Simulation summary

GW (G0W0 from r²SCAN) predicts that ZrMgN<sub>2</sub> in I4<sub>1</sub>/amd has a theoretical minimum vertical gap between the valence and conduction bands of 1.66 eV, a quasiparticle renormalization factor Z at the VBM of 0.76, a Z factor at the conduction band edge of 0.81, a theoretical band gap including spin-orbit coupling of 1.64 eV and a theoretical minimum vertical band gap in the presence of SOC of 1.64 eV.
r2SCAN meta-GGA predicts that PbRu<sub>2</sub>Ce<sub>2</sub> in Cmmm has a Bader partial charge averaged over Ce sites of 1.20 e, a Bader partial charge averaged over Ru sites of -0.93 e and a Bader partial charge averaged over Pb sites of -0.53 e.
r2SCAN meta-GGA predicts that Zn<sub>4</sub>P<sub>6</sub>ON<sub>12</sub> in I-43m has an enthalpy of formation of -0.69 eV/atom.
DFT (PBEsol) predicts that TiRh2Cu in P4/mmm has a cell volume per atom of 13.2 A^3/atom.
HSE06 hybrid DFT gives Fe3Cu4 in R3 (+4.5% biaxial strain in the (10-10) plane, other dimensions held) a theoretical E<sub>g</sub> of 0.00 eV.
r²SCAN+rVV10 with HSE06 band edges gives γ-Li<sub>3</sub>PO<sub>4</sub>(101) covered by defect chalcopyrite ZnAl<sub>2</sub>Te<sub>4</sub>(100) a VBO (film relative to the substrate) of 1.32 eV and a CBO (film relative to the substrate) of -4.45 eV.
optB88-vdW gives SnPbSSe in Cm (remark: doubtful: it includes the strain energy of another functional's geometry) an enthalpy of formation of -0.60 eV/atom.
r²SCAN+rVV10 shifted to the HSE06 gap gives C<sub>5</sub>H<sub>6</sub>BiCl<sub>4</sub>N in Cc a refractive index at 589 nm nearly normal to the ab plane of 1.84, a n (λ = 589 nm, E at 7° to a) of 1.98 and a refractive index for 589 nm light polarised parallel to the b-axis of 1.98.